We ran r²SCAN's bands with HSE06's correction to the gap (without spin-orbit coupling) on Ruddlesden-Popper Ba2SnO4 (I4/mmm) (temperature: 300, carriers: electrons, doping: 19) and found that its calculated Eg of the input bands is 4.45 eV.

We ran r²SCAN's bands with HSE06's correction to the gap (without spin-orbit coupling) on Li4Zn3O5 (C2, no. 5) (temperature: 300, carriers: holes, doping: 19) and found that its calculated Eg of the input bands is 3.86 eV.